Simulation summary

Q: What does hybrid DFT (HSE06) give for rock salt SrO in Fm-3m, no. 225 (temperature: 300)?
A: The c-axis κl at T = 300 K obtained by solving the BTE at the HSE06 level is 11.65 W/mK.
When it is measured, the thermal conductivity is 10 W/(m K) (ceramic, 298 K).